HSE06+SOC gives ZrSe2 (P63mc) an electrical conductivity per relaxation time σ/τ of the undoped material at 600 K of 0.0020 ×10¹⁸ per Ω m s and an electrical conductivity per relaxation time σ/τ of the undoped material at 900 K of 0.070 ×10¹⁸ per Ω m s.